Computed values

tetragonal Cu2HfCa in No. 123 | r²SCAN | orbital-resolved DOS at EF for Ca 3d (eV⁻¹ per Ca atom) 0.60 | orbital-resolved DOS at EF for Hf 5d (eV⁻¹ per Hf atom) 0.97 | orbital-resolved DOS at EF for Cu 3d (eV⁻¹ per Cu atom) 0.11
beta-TiAl2O5, +2% axial strain in the [001] direction | HISS | computed minimum vertical band gap 5.842 eV
Al0.75Ga0.25As0.75Sb0.25/Ge heterojunction, pseudomorphic on Ge(110) | HSE06+SOC (remark: this method failed a lab check: barrier for electrons) | conduction-band offset (Ge minus Al0.75Ga0.25As0.75Sb0.25) 0.069 eV
monoclinic Sn4In3Mg2 in No. 12 | r²SCAN | elastic constant C11 71.5 GPa | elastic constant C12 22.8 GPa | elastic constant C13 29.5 GPa | elastic constant C22 57.2 GPa | elastic constant C23 33.9 GPa | elastic constant C33 34.4 GPa
rhombohedral CrGeSe3 in No. 148, temp. 300 K | r2SCAN+rVV10 | cutoff frequency for 50% of the phonon heat transport 47 cm^-1 | cutoff frequency for 90% of the phonon heat transport 78 cm^-1
tetragonal Mn2Fr3Br7 in No. 139 | r2SCAN+U+rVV10 | volume per atom 35.0 A^3/atom
tetragonal Ir4MgLa2Ge3 in No. 115 | r²SCAN | N(EF) with SOC 0.62 per eV per atom
Hf2Pt9Ge in P4/mmm | r²SCAN | avg. Bader vol. (Hf) 11.2 Å3 | avg. Bader vol. (Pt) 17.2 Å3 | avg. Bader vol. (Ge) 12.6 Å3
NaSbO3/LaAl0.5Sc0.5O3 heterojunction, pseudomorphic on NaSbO3(001) | a dielectric-dependent hybrid+SOC (remark: this method failed a lab check: barrier for electrons) | conduction-band offset (LaAl0.5Sc0.5O3 minus NaSbO3) 2.703 eV
tetragonal Ni14NbTi in No. 123 | r²SCAN | electric field gradient (EFG) Vzz at titanium nuclei -0.39 ×10²¹ V/m² | asymmetry parameter of the electric field gradient at Ti 0.00 | magnitude of the Ti quadrupole coupling constant 2.30 MHz | highest Ti NQR frequency 0.494 MHz | electric field gradient (EFG) Vzz at niobium nuclei -0.63 ×10²¹ V/m² | asymmetry parameter of the electric field gradient at Nb 0.00
rhombohedral LaNa2O6I in No. 148 | AM05 | electron effective mass m* 0.83 m_e
orthorhombic Ti4La3O12 in No. 62 | r2SCAN+U | valence-band effective DOS at 300 K 2.5e+20 cm⁻³ | E(VB) − E(VB−1) in the spin channel of the valence-band maximum 0.00 eV